DFT results

| Crystal | Space group | Method | Absorption of a small sphere in water (400 to 700 nm) [μm²/μm³] | Absorption of a small sphere in water (700 to 1350 nm) [μm²/μm³] |
|---|---|---|---|---|
| rhombohedral BaCuF$_6$ | No. 166 | DFT-r2SCAN | 14 | 5.3 |
| Ca6Pd5In | Immm | DFT-r2SCAN | 42 | 4.1 |
| tetragonal Sr$_2$CaPd$_4$Bi$_3$ | No. 115 | r²SCAN+rVV10 | 20 | 8.0 |
| tetragonal BaCu$_4$Ga$_2$ | No. 140 | DFT-r2SCAN | 23 | 5.8 |
| rhombohedral Ce$_2$Ir$_3$Cu | No. 166 | DFT-r2SCAN | 11 | 3.3 |
| tetragonal Pt$_6$ZnBi | No. 123 | DFT-r2SCAN | 8.2 | 2.4 |
| orthorhombic Mg$_2$PdSn | No. 59 | DFT-r2SCAN | 13 | 3.6 |
| HfPd5Pt6 | P2/m | DFT-r2SCAN | 15 | 3.1 |
| orthorhombic LaIrCu$_4$ | No. 65 | DFT-r2SCAN | 15 | 4.0 |
| Y3Pd12Sb | P4/mmm | DFT-r2SCAN | 11 | 5.3 |
| tetragonal MgMn$_2$RuC | No. 123 | DFT-r2SCAN | 16 | 5.6 |
| tetragonal YHfSi | No. 129 | DFT-r2SCAN | 15 | 7.5 |
| orthorhombic CaPt$_5$As$_2$ | No. 71 | DFT-r2SCAN | 17 | 6.0 |
| tetragonal YZnSi | No. 109 | DFT-r2SCAN | 14 | 8.2 |
| cubic MnRhIrAl | No. 216 | DFT-r2SCAN | 13 | 5.5 |
| orthorhombic Mg$_2$Zr$_3$Ag$_2$ | No. 65 | DFT-r2SCAN | 15 | 3.6 |
| orthorhombic Sc$_4$SnS$_2$ | No. 63 | DFT-r2SCAN | 21 | 8.0 |
| ZnGa8Al2 | P4/mmm | DFT-r2SCAN | 2.0 | 0.55 |
| Ca2Au7Ga2 | C2/m | DFT-r2SCAN | 28 | 3.9 |
| orthorhombic Y$_3$ScAu$_2$ | No. 26 | DFT-r2SCAN | 20 | 5.7 |
| tetragonal La$_2$ScIr$_4$Ge$_3$ | No. 115 | DFT-r2SCAN | 11 | 6.6 |
| monoclinic Rb$_2$Na(O$_2$)$_4$ | No. 12 | DFT-r2SCAN | 0.03 | 6.6 |
| Sc2AgIn5 | Pbam | DFT-r2SCAN | 15 | 3.4 |
| orthorhombic MgAl$_4$ | No. 71 | DFT-r2SCAN | 3.4 | 1.1 |